DFT results

Q: What does r2SCAN give for CrMn2C (P21/m)?
A: The quadrupole coupling size (Mn) is 14.9 MHz, the highest NQR line (Mn) is 4.11 MHz, the field gradient Vzz (C) is -1.28 ×10²¹ V/m² and the field gradient's asymmetry (C) is 0.27.

Q: What does r2SCAN+rVV10 give for CaEuAu2Bi2 (P3m1)?
A: The quadrupole coupling size (Eu) is 70.6 MHz and the highest NQR line (Eu) is 21.2 MHz.

Q: What does r2SCAN give for NbCoAl (P-62m)?
A: The quadrupole coupling size (Al) is 5.25 MHz and the highest NQR line (Al) is 1.58 MHz.

Q: What does r2SCAN give for Hf6ZnAs2 (P-62m)?
A: The quadrupole coupling size (As) is 5.77 MHz and the highest NQR line (As) is 2.89 MHz.

Task: estimate the r2SCAN+U result for CsKMoF6 (P-31c).
Answer: quadrupole coupling size (K) 2.81 MHz, highest NQR line (K) 1.40 MHz, field gradient Vzz (Mo) 19.1 ×10²¹ V/m², field gradient's asymmetry (Mo) 0.00, quadrupole coupling size (Mo) 10.2 MHz and highest NQR line (Mo) 3.06 MHz

Task: estimate the r2SCAN result for IrGaB (Cmcm).
Answer: quadrupole coupling size (B) 1.09 MHz and highest NQR line (B) 0.550 MHz

Q: What does r2SCAN give for Cu3CoS4 (P-43m)?
A: The quadrupole coupling size (Co) is 1.14 MHz, the highest NQR line (Co) is 0.244 MHz, the field gradient Vzz (S) is 2.01 ×10²¹ V/m², the field gradient's asymmetry (S) is 0.79, the quadrupole coupling size (S) is 3.38 MHz and the highest NQR line (S) is 1.86 MHz.

Task: estimate the r2SCAN result for RuZn4 (I4/m).
Answer: quadrupole coupling size (Zn) 15.8 MHz and highest NQR line (Zn) 4.20 MHz

Task: estimate the r2SCAN result for Cs2AuBrF8 (Immm).
Answer: quadrupole coupling size (Br) 1182 MHz and highest NQR line (Br) 591 MHz

Q: What does r2SCAN+U give for CuMg30TiO32 (P4/mmm)?
A: The quadrupole coupling size (Ti) is 8.04 MHz and the highest NQR line (Ti) is 1.72 MHz.

Task: estimate the r2SCAN+U result for SrCo(CO3)2 (P-1).
Answer: quadrupole coupling size (Co) 96.9 MHz, highest NQR line (Co) 20.8 MHz, field gradient Vzz (C) 2.99 ×10²¹ V/m² and field gradient's asymmetry (C) 0.01

Q: What does r2SCAN+U give for Na2CoGeO4 (Pc)?
A: The quadrupole coupling size (Ge) is 3.35 MHz and the highest NQR line (Ge) is 0.551 MHz.